When a vacancy on the gallium sublattice (V_Ga) in Ga2Cu2TeS3 (C2, #5) (Δμ at the growth limit of lowest defect ΔHf) is calculated with r2SCAN with HSE06 band edges (remark: further charges may be stable), the charge-state +1 formation energy (EF at the VB maximum) is 3.02 eV, the charge-state -2 formation energy (EF at the VB maximum) is 3.86 eV and the charge-state -3 formation energy (EF at the VB maximum) is 4.75 eV.

When a hydrogen interstitial (H_i) in 1:2 ordered perovskite barium magnesium tantalate (Δμ at the growth limit of lowest defect ΔHf) is calculated with r2SCAN with HSE06 band edges, the charge-state +1 formation energy (EF at the VB maximum) is -1.59 eV and the charge-state -1 formation energy (EF at the VB maximum) is 6.77 eV.

When a vacancy on the titanium sublattice (V_Ti) in TiCu2Rb2S4 (P4_2/mcm, #132) (Δμ at the growth limit of lowest defect ΔHf) is calculated with r2SCAN with HSE06 band edges, the charge-state -2 formation energy (EF at the VB maximum) is 4.94 eV and the charge-state -3 formation energy (EF at the VB maximum) is 7.48 eV.

We ran r2SCAN with HSE06 band edges on an indium-on-silver antisite (In_Ag) in AgInS2O8 (C2/m, #12) (Δμ at the growth limit of lowest defect ΔHf) (remark: further charges may be stable) and found that its charge-state 0 formation energy (EF at the VB maximum) is 3.20 eV.

When a vacancy on the barium sublattice (V_Ba) in Ba3As14 (P2_1/c, #14) (4e site, x = 0.18, y = 0.16, z = 0.37, in the growth limit that most favours the defect) is calculated with r2SCAN+rVV10 with HSE06 band edges (remark: further charges may be stable), the charge-state +2 formation energy (EF at the VB maximum) is 1.24 eV, the charge-state +1 formation energy (EF at the VB maximum) is 1.89 eV, the charge-state 0 formation energy (EF at the VB maximum) is 1.79 eV and the charge-state -2 formation energy (EF at the VB maximum) is 3.24 eV.

When Li on Be's site in La3BeAlS7 (P63) (in the growth that favours it most) is calculated with r2SCAN with HSE06 band edges, the charge-state +1 formation energy (EF at the VB maximum) is 0.96 eV, the charge-state 0 formation energy (EF at the VB maximum) is 1.48 eV and the charge-state -1 formation energy (EF at the VB maximum) is 2.04 eV.

We ran r2SCAN with HSE06 band edges on Co on Si's site in BaSiO3 (R-3m) (site 6c at 0 0 0.38, in the growth that favours it most) (remark: Its formation energy is below zero at every Fermi level, so either the crystal takes up this defect in bulk, or a competing phase that would limit it isn't listed) and found that its charge-state 0 formation energy (EF at the VB maximum) is -0.76 eV, its charge-state -1 formation energy (EF at the VB maximum) is 0.24 eV, its charge-state -2 formation energy (EF at the VB maximum) is 2.87 eV and its charge-state -3 formation energy (EF at the VB maximum) is 7.45 eV.

When a vacancy on the antimony sublattice (V_Sb) in BiSb3Te6 (R3m, #160) (3a position (0, 0, 0.6), optimal growth conditions for forming this defect) is calculated with r2SCAN+rVV10 with HSE06 band edges, the charge-state +1 formation energy (EF at the VB maximum) is 1.17 eV, the charge-state 0 formation energy (EF at the VB maximum) is 0.64 eV, the charge-state -1 formation energy (EF at the VB maximum) is 0.64 eV, the charge-state -2 formation energy (EF at the VB maximum) is 0.64 eV and the charge-state -3 formation energy (EF at the VB maximum) is 0.65 eV.